compound & symmetry & theory & result \\
\hline
Ba2RhNi & R3m & PET-OMat-S (machine-learned potential) & unit-cell volume (hexagonal axes) 421.1 Å³; number of formula units Z 3; volume per atom 35.09 Å³ \\
Cu$_{3}$N$_{3}$Nb$_{2}$S & P2$_{1}$ & r²SCAN+rVV10 & cell volume (Z = 8) 851.0 Å³ \\
Ge$_{2}$MgO$_{7}$Sr$_{2}$ melilite & - & r²SCAN & unit cell volume (Z = 2) 356.5 Å³ \\
SSeTi & P6$_{3}$mc & vdW-DF-cx & unit-cell volume 123.0 Å³; number of atoms in the cell 6 \\